| crystal | space group | functional | result |
|---|---|---|---|
| AgInZrSe3 | P2_1/m | r²SCAN+rVV10 | mean Bader effective charge QB of Ag 0.17 e; mean Bader effective charge QB of In 0.69 e; mean Bader effective charge QB of Zr 2.00 e; mean Bader effective charge QB of Se -0.95 e |
| Ba2CuAg | Pmc2_1 | r2SCAN meta-GGA | mean Bader effective charge QB of Ba 1.03 e; mean Bader effective charge QB of Cu -0.96 e; mean Bader effective charge QB of Ag -1.11 e |
| Ba3SnP3 | Pnma | r²SCAN+rVV10 | mean Bader effective charge QB of Ba 1.32 e; mean Bader effective charge QB of Sn 0.53 e; mean Bader effective charge QB of P -1.50 e |
| LaPt3Sn | P4mm | r2SCAN meta-GGA | mean Bader effective charge QB of La 1.64 e; mean Bader effective charge QB of Pt -0.77 e; mean Bader effective charge QB of Sn 0.67 e |